Calculated properties

InNb₂CS₂ in P-3m1, anion: S; optB86b-vdW; reaction energy for hydrolysis to H₂S: -0.68 eV per H₂O